Computed values

crystal  space group  functional  remark  result
rock-salt PbTe  Fm-3m  revPBE  -  conventional cell volume 291.4 Å³; number of atoms in the cell 8; volume per atom 36.43 Å³
Ba2FeMoSe6  I4/m  GGA-PBEsol  doubtful  cell volume (20 atoms) 487.5 Å³; volume per atom 24.37 Å³